Ga6AlP3As4 [Imm2]
functional: r²SCAN
ΔH_f: -0.50 eV atom⁻¹